Simulation summary

Within DFT-r2SCAN, tetragonal MnScSb2 in No. 129 is found to have a per-atom electron population of the occupied Sc(3d) states of 1.9, an occupied Sc 3d band centre relative to E_F of -2.18 eV, a per-atom electron population of the occupied Mn(3d) states of 5.6, an occupied Mn 3d band centre relative to E_F of -3.47 eV, a per-atom electron population of the occupied Sb(5s) states of 1.7 and an occupied Sb 5s band centre relative to E_F of -9.83 eV.
Within r2SCAN+U, cubic Cu3Ag4BaF12 in No. 204 is found to have a formation energy of -1.86 eV per atom.
A randomly mixed alloy of AlAs0.923N0.077 in No. 216 was studied in DFT-r2SCAN, where its formation energy equals -0.63 eV per atom.
Within DFT-r2SCAN, Y5Ag2Sb in I4/mcm is found to have a plasma frequency of 2.10 eV, an rms band velocity at the Fermi level of 2.31 ×10⁵ m/s, a ρλ of 27.9 ×10⁻¹⁶ Ω m², a lowest plasma frequency ω_p of 1.90 eV, a largest principal plasma frequency of 2.44 eV and a ρλ along the most favorable axis of 22.0 ×10⁻¹⁶ Ω m².
monoclinic DyCaRbSe3 in No. 11 was studied in DFT-r2SCAN, where its density equals 4.95 g cm⁻³.
trigonal Mo2PtCuS6 in No. 156 was studied in r2SCAN+rVV10, where its volume per atom equals 17.4 Å³/atom.
monoclinic Zn2CaS3 in No. 12 was studied in DFT-r2SCAN, where its hole effective mass (harmonic mean over directions) equals 0.549 m_e.
The (0 1 0) face of monoclinic Zn2SrCs2Se4 in No. 12 (8.4-Å-thick slab) was studied in MS0, where its computed smallest valence-to-conduction band gap at the same k-point equals 1.953 eV.
monoclinic RhPtO4 in No. 10 was studied in DFT-r2SCAN, where its stiffness matrix element C44 equals 112 GPa, its stiffness matrix element C55 equals 205 GPa, its stiffness matrix element C66 equals 85.8 GPa, its stiffness matrix element C15 equals 9.5 GPa, its stiffness matrix element C25 equals -0.6 GPa and its stiffness matrix element C35 equals 17.4 GPa.
Within DFT-r2SCAN, Aurivillius-phase Ta2Bi2CaO9 in No. 36 (T = 300 K) is found to have a frequency below which phonons contribute 50% of κ_L in 100 nm grains of 111 cm-1 and a frequency below which phonons contribute 90% of κ_L in 100 nm grains of 440 cm-1.
Within DFT-PBEsol, rhombohedral Co7Mo2Nb4 in No. 160 is found to have an a-axis length of 4.766 Å, a c of 25.49 Å, a density of 9.694 g cm⁻³, an average nearest-neighbor distance ⟨d_NN⟩ of 2.476 Å, a smallest first-neighbour distance of niobium of 2.552 Å and a first-shell Nb bond distance (max.) of 3.048 Å.
Within r2SCAN+rVV10 shifted to the HSE06 gap, trigonal C6H6IN in No. 145 is found to have a long-wavelength refractive index of 1.89, an ε_∞ of 3.57, an index of refraction n for 589 nm light of 1.95, an optical anisotropy Δn in the long-wavelength limit of 0.157, a double refraction for 589 nm light of 0.175 and an Abbe number (ν_d) of 20.
LBO (LiB3O5) was studied in DFT-r2SCAN, where its frequency of the most intense Raman mode equals 764 cm-1, its percentage of the total Raman spectral area in the strongest line equals 14, its scattering efficiency of the strongest Raman line equals 7.9 ×10⁻⁹ per cm per sr, its spectrally integrated Raman efficiency (all bands) equals 58 ×10⁻⁹ per cm per sr and its average electronic dielectric constant equals 2.56.
Free carriers (electrons) in tetragonal ZnMg3O4 in No. 123 was studied in HSE06+SOC, where its peak thermoelectric power factor per relaxation time at room temperature equals 2.4 ×10¹⁰ W/(m K² s), its peak thermoelectric power factor per relaxation time at 600 K equals 6.7 ×10¹⁰ W/(m K² s) and its peak thermoelectric power factor per relaxation time at 900 K equals 12 ×10¹⁰ W/(m K² s).
Within r2SCAN+U, orthorhombic Ni2O7S in No. 31 is found to have a S quadrupolar coupling constant C_Q (absolute value) of 5.25 MHz and a highest S NQR frequency of 2.76 MHz.
Within DFT-r2SCAN, hexagonal SnPd6Sb2 in No. 189 is found to have an incompressibility of 141 GPa.
Within DFT-r2SCAN, Ca4TiN4 in P-1 (-2% uniaxial strain along [001]) is found to have an electron effective mass of 0.55 m_e.
Within r2SCAN+rVV10, a film of delafossite PtCoO2(11-20) on layered antiperovskite Na4OI2(001) (remark: this method failed a lab check: work of separation) is found to have a W_sep of 0.766 J m⁻².
SrYAl3O7 in Cmm2 was studied in DFT-r2SCAN (remark: signs depend on the cell's orientation), where its linear electrooptic coefficient r33 (electronic only) equals 0.12 pm/V, its linear electrooptic coefficient r13 (electronic only) equals 0.10 pm/V, its linear electrooptic coefficient r51 (electronic only) equals 0.10 pm/V, its linear electrooptic coefficient r23 (electronic only) equals -0.14 pm/V and its linear electrooptic coefficient r42 (electronic only) equals -0.14 pm/V.
Within PBEsol0, triclinic HgCuNaSiSSe3 in No. 1 is found to have a computed smallest valence-to-conduction band gap at the same k-point of 2.175 eV.
Within r2SCAN+rVV10, orthorhombic ZrCs2Sb2 in No. 72 is found to have a m*_h,∥c of 0.16 m_e, a b-axis hole effective mass of 0.94 m_e and a hole effective mass along [100] of 3.0 m_e.
monoclinic NiCrO4·H2O in No. 15 was studied in r2SCAN+U, where its Ni-projected mean phonon frequency equals 213 cm-1, its Cr-projected mean phonon frequency equals 450 cm-1, its O-projected mean phonon frequency equals 449 cm-1 and its H-projected mean phonon frequency equals 1693 cm-1.
Within DFT-r2SCAN, Cu6AuSi in Amm2 is found to have a stiffness matrix element C44 of 69.0 GPa, a stiffness matrix element C55 of 67.5 GPa and a stiffness matrix element C66 of 72.3 GPa.
Within r2SCAN+rVV10, melt-quenched amorphous Si37C31H18N14 (density 2.300 g/cm³) (remark: a learned potential made the glass) is found to have a Young's modulus (Y) of 170.991 GPa, an average bond distance of 1.861 Å, a formation energy per atom of -0.153 eV per atom and a p of -4.921 GPa.